First-principles data

InGaSSe2, freestanding sheet, two monolayers in the same orientation, selenium above selenium by rev-vdW-DF2 -> binding energy of the two layers 0.173 J/m²
BiPO4 (space group P21/m) by r2SCAN meta-GGA -> electronic permittivity 3.79, ionic permittivity 18.7, refractive index 1.95, birefringence 0.118, reflectance below the gap 0.103, electronic polarisability 9.37 Å³ per formula unit
tetragonal Ti2Si2AsSe (space group P4mm) by r2SCAN meta-GGA (remark: metallic, and in good metals electrons carry most of the heat) -> bulk over shear modulus 1.47, longitudinal sound speed 6.71 km/s, transverse sound speed 4.00 km/s, mean sound speed 4.43 km/s, Debye temperature 524 K, minimum lattice thermal conductivity 1.3 W/(m K)
orthorhombic Ba3MgGeN4 (space group Pnna) by HSE06 hybrid DFT -> electronic permittivity 5.65, refractive index 2.38, birefringence 0.034, reflectance below the gap 0.166, electronic polarisability 24.2 Å³ per formula unit
monoclinic SrYF5 (space group C2/c) by r2SCAN meta-GGA -> static dielectric constant 16.1
tetragonal Mg4Pd3In (space group P4/mmm) by HSE06 hybrid DFT -> formation energy -0.68 eV per atom
cubic Sc3Zn3O(110) slab (space group Fd-3m) by r2SCAN meta-GGA -> surface energy 1.56 J/m²
triclinic AuSCl (space group P-1) by optPBE-vdW (remark: without LO-TO splitting) -> highest zone-center phonon 401 cm⁻¹